compound & symmetry & functional & E$_{CB2}$ − E$_{CB1}$ [eV] & hole mass [mₑ] & valence-band density-of-states effective mass [mₑ] & N$_V$ (300 K) [per cm³] & ΔE(VB1–VB2) [eV] \\
\hline
tetragonal lithium lanthanum chloride (LiLaCl$_4$) & I4$_1$/a & r2SCAN+rVV10 & 0.00 & 4.6 & 7.5 & 5.2e+20 & 0.00 \\